First-principles data

[r2SCAN+rVV10 with HSE06 band edges] AlCu2GaTe4 [I-4], Mg_Al, growth conditions most conducive to defect formation: E_form at the VBM (q = 0) = 0.74 eV, E_form at the VBM (q = -1) = 0.78 eV
[r2SCAN+rVV10 with HSE06 band edges] Ba2Bi2Zn [Ibam], Vac_Bi, growth conditions most conducive to defect formation (remark: further charges may be stable): E_form at the VBM (q = +3) = 2.20 eV, E_form at the VBM (q = +2) = 1.75 eV, E_form at the VBM (q = +1) = 1.44 eV, E_form at the VBM (q = 0) = 1.97 eV